When conduction electrons in IrSiS in P2$_{1}$/c is calculated with HSE06 with spin–orbit coupling, the maximum power factor divided by relaxation time at 300 K is 19 ×10¹⁰ W/(m K² s), the maximum power factor divided by relaxation time at 600 K is 38 ×10¹⁰ W/(m K² s) and the maximum power factor divided by relaxation time at 900 K is 50 ×10¹⁰ W/(m K² s).
When conduction electrons in Sr$_{3}$TeS$_{2}$ in P$\bar{3}$m1 is calculated with HSE06 with spin–orbit coupling, the maximum power factor divided by relaxation time at 300 K is 10 ×10¹⁰ W/(m K² s), the maximum power factor divided by relaxation time at 600 K is 28 ×10¹⁰ W/(m K² s) and the maximum power factor divided by relaxation time at 900 K is 50 ×10¹⁰ W/(m K² s).
We ran r²SCAN with spin–orbit coupling on p-type carriers in MgCdS$_{2}$ in P$\bar{4}$m2 and found that its (S²σ/τ)_max at T = 300 K subject to abs(S) ≥ 100 μV/K is 18 ×10¹⁰ W/(m K² s).
We ran HSE06 with spin–orbit coupling on p-type carriers in BaGaAlO$_{4}$ in C2 and found that its maximum power factor divided by relaxation time at 300 K is 8.3 ×10¹⁰ W/(m K² s), its maximum power factor divided by relaxation time at 600 K is 12 ×10¹⁰ W/(m K² s) and its maximum power factor divided by relaxation time at 900 K is 13 ×10¹⁰ W/(m K² s).
When p-type carriers in ReO3-type ScF$_{3}$ is calculated with r²SCAN with spin–orbit coupling, the maximum power factor divided by relaxation time at 300 K is 36 ×10¹⁰ W/(m K² s), the maximum power factor divided by relaxation time at 600 K is 54 ×10¹⁰ W/(m K² s) and the maximum power factor divided by relaxation time at 900 K is 63 ×10¹⁰ W/(m K² s).
We ran r²SCAN with spin–orbit coupling on p-type carriers in scheelite-type SrCrO$_{4}$ and found that its maximum power factor divided by relaxation time at 300 K is 16 ×10¹⁰ W/(m K² s), its maximum power factor divided by relaxation time at 600 K is 24 ×10¹⁰ W/(m K² s) and its maximum power factor divided by relaxation time at 900 K is 26 ×10¹⁰ W/(m K² s).
We ran r²SCAN with spin–orbit coupling on conduction electrons in K$_{2}$ZnTe$_{2}$ in Ibam and found that its maximum power factor divided by relaxation time at 300 K is 4.8 ×10¹⁰ W/(m K² s), its maximum power factor divided by relaxation time at 600 K is 15 ×10¹⁰ W/(m K² s) and its maximum power factor divided by relaxation time at 900 K is 25 ×10¹⁰ W/(m K² s).
We ran r²SCAN with spin–orbit coupling on p-type carriers in alpha-V$_{2}$O$_{5}$ in Pmmn and found that its maximum power factor divided by relaxation time at 300 K is 18 ×10¹⁰ W/(m K² s), its maximum power factor divided by relaxation time at 600 K is 42 ×10¹⁰ W/(m K² s) and its maximum power factor divided by relaxation time at 900 K is 56 ×10¹⁰ W/(m K² s).
We ran HSE06 with spin–orbit coupling on electrons in Zr3SiO8 in I-42m and found that its maximum power factor divided by relaxation time at 300 K is 16 ×10¹⁰ W/(m K² s), its maximum power factor divided by relaxation time at 600 K is 31 ×10¹⁰ W/(m K² s) and its maximum power factor divided by relaxation time at 900 K is 36 ×10¹⁰ W/(m K² s).
We ran r²SCAN with spin–orbit coupling on electrons in MgBe2Te3 in Cc and found that its (S²σ/τ)_max at T = 300 K subject to abs(S) ≥ 100 μV/K is 2.9 ×10¹⁰ W/(m K² s) and its (S²σ/τ)_max at T = 600 K subject to abs(S) ≥ 100 μV/K is 22 ×10¹⁰ W/(m K² s).
We ran r²SCAN with spin–orbit coupling on electrons in BaAl2Si3O4N4 in Cmc21 and found that its maximum power factor divided by relaxation time at 300 K is 3.1 ×10¹⁰ W/(m K² s), its maximum power factor divided by relaxation time at 600 K is 8.1 ×10¹⁰ W/(m K² s) and its maximum power factor divided by relaxation time at 900 K is 14 ×10¹⁰ W/(m K² s).
We ran r²SCAN with spin–orbit coupling on conduction electrons in NbOI$_{3}$ in C2 (remark: The undoped crystal's own electrons and holes change the coefficient by 10 μV/K or more up to 10¹⁸ per cm³ at 600 K and up to 10¹⁹ at 900 K, and the second set's often at heavier doping and lower temperature too. Those values, of which some even have their sign reversed, hang on the gap, and on giving electrons and holes the same relaxation time. r2SCAN usually makes a gap too narrow. HSE06 gives these bands a gap of 1.42 eV) and found that its maximum power factor divided by relaxation time at 300 K is 8.3 ×10¹⁰ W/(m K² s), its maximum power factor divided by relaxation time at 600 K is 9.7 ×10¹⁰ W/(m K² s) and its maximum power factor divided by relaxation time at 900 K is 9.8 ×10¹⁰ W/(m K² s).
We ran HSE06 with spin–orbit coupling on electrons in InTeSe3 in P21/m and found that its maximum power factor divided by relaxation time at 300 K is 0.34 ×10¹⁰ W/(m K² s), its maximum power factor divided by relaxation time at 600 K is 0.32 ×10¹⁰ W/(m K² s) and its maximum power factor divided by relaxation time at 900 K is 0.41 ×10¹⁰ W/(m K² s).
When p-type carriers in CuHg$_{2}$AlS$_{4}$ in I$\bar{4}$ is calculated with HSE06 with spin–orbit coupling, the maximum power factor divided by relaxation time at 300 K is 19 ×10¹⁰ W/(m K² s), the maximum power factor divided by relaxation time at 600 K is 47 ×10¹⁰ W/(m K² s) and the maximum power factor divided by relaxation time at 900 K is 67 ×10¹⁰ W/(m K² s).
When holes in Ag2PdCl4 in Cmce is calculated with HSE06 with spin–orbit coupling, the (S²σ/τ)_max at T = 300 K subject to abs(S) ≥ 100 μV/K is 15 ×10¹⁰ W/(m K² s).
We ran r²SCAN with spin–orbit coupling on conduction electrons in Sr$_{3}$Si$_{2}$B$_{6}$O$_{16}$ in P$\bar{1}$ and found that its (S²σ/τ)_max at T = 600 K subject to abs(S) ≥ 100 μV/K is 7.9 ×10¹⁰ W/(m K² s) and its (S²σ/τ)_max at T = 900 K subject to abs(S) ≥ 100 μV/K is 15 ×10¹⁰ W/(m K² s).
We ran r²SCAN with spin–orbit coupling on holes in YOF in Pnma and found that its maximum power factor divided by relaxation time at 300 K is 35 ×10¹⁰ W/(m K² s), its maximum power factor divided by relaxation time at 600 K is 69 ×10¹⁰ W/(m K² s) and its maximum power factor divided by relaxation time at 900 K is 86 ×10¹⁰ W/(m K² s).
When p-type carriers in BaCuSF in P4/nmm is calculated with r²SCAN with spin–orbit coupling, the maximum power factor divided by relaxation time at 300 K is 14 ×10¹⁰ W/(m K² s), the maximum power factor divided by relaxation time at 600 K is 26 ×10¹⁰ W/(m K² s) and the maximum power factor divided by relaxation time at 900 K is 35 ×10¹⁰ W/(m K² s).
When conduction electrons in Mg$_{3}$TeO$_{6}$ in R$\bar{3}$ is calculated with r²SCAN with spin–orbit coupling, the maximum power factor divided by relaxation time at 300 K is 2.7 ×10¹⁰ W/(m K² s), the maximum power factor divided by relaxation time at 600 K is 7.4 ×10¹⁰ W/(m K² s) and the maximum power factor divided by relaxation time at 900 K is 13 ×10¹⁰ W/(m K² s).
When conduction electrons in Mg(H$_{2}$PO$_{4}$)$_{2}$·4H$_{2}$O in P$\bar{1}$ is calculated with r²SCAN with spin–orbit coupling, the maximum power factor divided by relaxation time at 300 K is 3.0 ×10¹⁰ W/(m K² s), the maximum power factor divided by relaxation time at 600 K is 8.2 ×10¹⁰ W/(m K² s) and the maximum power factor divided by relaxation time at 900 K is 15 ×10¹⁰ W/(m K² s).
When electrons in Zn(IO3)2 in P21 is calculated with r²SCAN with spin–orbit coupling, the maximum power factor divided by relaxation time at 300 K is 16 ×10¹⁰ W/(m K² s), the maximum power factor divided by relaxation time at 600 K is 26 ×10¹⁰ W/(m K² s) and the maximum power factor divided by relaxation time at 900 K is 32 ×10¹⁰ W/(m K² s).
When conduction electrons in Ba$_{2}$SrCaTe$_{4}$ in P2/m is calculated with HSE06 with spin–orbit coupling, the maximum power factor divided by relaxation time at 300 K is 9.8 ×10¹⁰ W/(m K² s), the maximum power factor divided by relaxation time at 600 K is 28 ×10¹⁰ W/(m K² s) and the maximum power factor divided by relaxation time at 900 K is 51 ×10¹⁰ W/(m K² s).
We ran HSE06 with spin–orbit coupling on holes in BiGeTe3 in C2/m and found that its (S²σ/τ)_max at T = 600 K subject to abs(S) ≥ 100 μV/K is 30 ×10¹⁰ W/(m K² s).
When holes in CoAuS2 in R-3m is calculated with r²SCAN with spin–orbit coupling (remark: The undoped crystal's own electrons and holes change the coefficient by 10 μV/K or more up to 10¹⁹ per cm³ at 600 K and up to 10²⁰ at 900 K, and the second set's often at heavier doping and lower temperature too. Those values, of which some even have their sign reversed, hang on the gap, and on giving electrons and holes the same relaxation time. r2SCAN usually makes a gap too narrow. HSE06 gives these bands a gap of 1.19 eV), the maximum power factor divided by relaxation time at 300 K is 7.2 ×10¹⁰ W/(m K² s), the maximum power factor divided by relaxation time at 600 K is 23 ×10¹⁰ W/(m K² s) and the maximum power factor divided by relaxation time at 900 K is 42 ×10¹⁰ W/(m K² s).
When p-type carriers in titanite (CaTiSiO$_{5}$) in C2/c is calculated with r²SCAN with spin–orbit coupling, the maximum power factor divided by relaxation time at 300 K is 17 ×10¹⁰ W/(m K² s), the maximum power factor divided by relaxation time at 600 K is 30 ×10¹⁰ W/(m K² s) and the maximum power factor divided by relaxation time at 900 K is 33 ×10¹⁰ W/(m K² s).
We ran r²SCAN with spin–orbit coupling on p-type carriers in SnO in Pmn2$_{1}$ and found that its maximum power factor divided by relaxation time at 300 K is 8.6 ×10¹⁰ W/(m K² s), its maximum power factor divided by relaxation time at 600 K is 21 ×10¹⁰ W/(m K² s) and its maximum power factor divided by relaxation time at 900 K is 42 ×10¹⁰ W/(m K² s).
We ran HSE06 with spin–orbit coupling on conduction electrons in NaCl-type CaSe and found that its maximum power factor divided by relaxation time at 300 K is 10 ×10¹⁰ W/(m K² s), its maximum power factor divided by relaxation time at 600 K is 28 ×10¹⁰ W/(m K² s) and its maximum power factor divided by relaxation time at 900 K is 51 ×10¹⁰ W/(m K² s).
When electrons in CuHg2GaSe4 in I-42m is calculated with r²SCAN with spin–orbit coupling (remark: The undoped crystal's own electrons and holes change the coefficient by 10 μV/K or more up to 10¹⁸ per cm³ at 300 K, up to 10¹⁹ at 600 K and up to 10¹⁹ at 900 K, and the second set's often at heavier doping and lower temperature too. Those values hang on the gap, and on giving electrons and holes the same relaxation time. r2SCAN can close a real gap), the maximum power factor divided by relaxation time at 300 K is 0.63 ×10¹⁰ W/(m K² s), the maximum power factor divided by relaxation time at 600 K is 2.1 ×10¹⁰ W/(m K² s) and the maximum power factor divided by relaxation time at 900 K is 4.4 ×10¹⁰ W/(m K² s).
When conduction electrons in Sr$_{2}$Al$_{2}$GeO$_{7}$ in P2$_{1}$ is calculated with HSE06 with spin–orbit coupling, the maximum power factor divided by relaxation time at 300 K is 2.7 ×10¹⁰ W/(m K² s), the maximum power factor divided by relaxation time at 600 K is 7.6 ×10¹⁰ W/(m K² s) and the maximum power factor divided by relaxation time at 900 K is 14 ×10¹⁰ W/(m K² s).
When conduction electrons in BaInTaO$_{5}$ in C2/c is calculated with r²SCAN with spin–orbit coupling, the maximum power factor divided by relaxation time at 300 K is 2.9 ×10¹⁰ W/(m K² s), the maximum power factor divided by relaxation time at 600 K is 7.6 ×10¹⁰ W/(m K² s) and the maximum power factor divided by relaxation time at 900 K is 13 ×10¹⁰ W/(m K² s).
We ran r²SCAN with spin–orbit coupling on conduction electrons in InGaF$_{4}$ in C2/c and found that its (S²σ/τ)_max at T = 300 K subject to abs(S) ≥ 100 μV/K is 3.0 ×10¹⁰ W/(m K² s) and its (S²σ/τ)_max at T = 600 K subject to abs(S) ≥ 100 μV/K is 10 ×10¹⁰ W/(m K² s).
When electrons in TiSnF6 in C2/c is calculated with r²SCAN with spin–orbit coupling (remark: The electrons are so heavy that they may hop rather than move in bands, which the calculation assumes), the maximum power factor divided by relaxation time at 300 K is 3.4 ×10¹⁰ W/(m K² s) and the maximum power factor divided by relaxation time at 600 K is 3.2 ×10¹⁰ W/(m K² s).